MACE-MPA-0 (machine-learned potential) gives YRu2GaSi (I4mm) a unit cell volume (10 atoms) of 177.2 Å³.

r²SCAN predicts that Zr4CN (Cmmm) has a unit cell volume of 199.7 Å³, a number of formula units Z of 2 and a volume per atom of 16.64 Å³.

PET-OMat-S+D3(BJ) (machine-learned potential) gives Al3PSb2 (P3m1) a conventional cell volume of 311.6 Å³ and a number of atoms in the cell of 12.

GGA-PBEsol predicts that Ti2IrPtGe2 (P-4m2) has a cell volume (6 atoms) of 103.1 Å³.

GGA-PBEsol predicts that Ca4Bi2O (I4/mmm) has a unit-cell volume of 361.2 Å³ and a number of formula units Z of 2.

r²SCAN predicts that Sc2Rh4Ir2C (I4/mmm) has a cell volume of 251.5 Å³ and a number of atoms in the cell of 18.

r²SCAN predicts that Pr3ErO6 (R-3) has a volume of the unit cell (hexagonal axes) of 1011 Å³ and a number of formula units Z of 6.

r²SCAN gives YBi2WO8 (Cmmm) a unit cell volume of 349.0 Å³ and a number of atoms in the cell of 24.

r²SCAN predicts that Zn3InO4 (I-42m) has a cell volume V (16 atoms) of 209.3 Å³ and a volume per atom of 13.08 Å³.

r²SCAN+U gives MoO3 (I23) a unit cell volume of 427.5 Å³ and a number of atoms in the cell of 32.

SevenNet-l3i5 (machine-learned potential) predicts that Sc3AlIn2N6 (Pmm2) has a volume of the conventional unit cell (Z = 1) of 139.6 Å³.

optB88-vdW gives Ta2GaSi (P63/mmc) a unit cell volume (8 atoms) of 141.4 Å³.

PET-OMat-S (machine-learned potential) predicts that In4CN3 (Pm-3m) has a unit cell volume of 106.4 Å³ and a number of formula units Z of 1.

MS-PBEl predicts that Zr2ZnAl (Cmmm) has a cell volume of 150.7 Å³ and a number of formula units Z of 2.

r²SCAN+rVV10 gives YBi2SbTe6 (C2/m) a volume of the unit cell of 1390 Å³, a number of formula units Z of 4 and a volume per atom of 34.75 Å³.

GGA-PBEsol gives Au2AgPd7Sn2 (Cm) a cell volume of 384.5 Å³ and a number of formula units Z of 2.

r²SCAN-L gives Mg2Pb3 (R-3m) a conventional cell volume (hexagonal axes) of 413.5 Å³ and a number of formula units Z of 3.

SOGGA gives Cd2Zn3S2Se3 (R3m) a unit cell volume (hexagonal axes) of 691.5 Å³, a number of atoms in the cell of 30 and a volume per atom of 23.05 Å³.

r²SCAN+rVV10 predicts that Ga3AsS3 (Cm) has a volume of the unit cell (14 atoms) of 300.3 Å³.

GGA-PBEsol predicts that TaPt6Ga (Cmmm) has a cell volume V of 725.0 Å³, a number of atoms in the cell of 48 and a volume per atom of 15.11 Å³.

GGA-PBEsol gives GeSiCSn (P3m1) a volume of the unit cell of 219.0 Å³, a number of formula units Z of 3 and a volume per atom of 18.25 Å³.

MACE-MPA-0+D3(BJ) (machine-learned potential) gives In2AlSb3 (P3m1) a cell volume V of 392.1 Å³ and a number of atoms in the cell of 12.

r²SCAN predicts that YScF6 (R-3m) has a unit-cell volume (hexagonal axes) of 288.0 Å³, a number of formula units Z of 3 and a volume per atom of 12.00 Å³.

r²SCAN predicts that HfOsBe2 (Amm2) has a unit-cell volume of 98.32 Å³, a number of formula units Z of 2 and a volume per atom of 12.29 Å³.

PET-MAD-S 1.6 (machine-learned potential) predicts that Mg7Sn (P-6m2) has a unit cell volume of 181.8 Å³ and a number of formula units Z of 1.

r²SCAN gives Ni34Zn12N11 (Amm2) a unit cell volume (Z = 2) of 1183 Å³ and a volume per atom of 10.38 Å³.

GGA-PBE gives Pb3HgMgTe5 (R3m) a conventional cell volume (hexagonal axes) of 971.9 Å³ and a number of atoms in the cell of 30.

HSE predicts that Be7Te5Se2 (C2) has a unit cell volume (28 atoms) of 580.2 Å³.

AM05 predicts that SnGe (F-43m) has a unit cell volume of 234.4 Å³ and a number of formula units Z of 4.

DFT-LDA gives CaIn2SnO6 (R3) a unit-cell volume (hexagonal axes) of 382.5 Å³ and a number of formula units Z of 3.

SevenNet-l3i5 (machine-learned potential) predicts that InAlO3 (C2/m) has a unit cell volume (Z = 4) of 244.2 Å³ and a volume per atom of 12.21 Å³.

r²SCAN predicts that NbRhP (Pnma) has a unit cell volume (12 atoms) of 170.2 Å³ and a volume per atom of 14.18 Å³.